Computed values

With r²SCAN+rVV10, we obtain for the (010) surface of SnO (Pca21) (ending in Sn over O) a surface energy σ of 0.20 J/m^2.

With r²SCAN+rVV10, we obtain for the (2-1-12) facet of Zr2O (P312, trigonal) a surface energy σ of 2.07 J/m^2.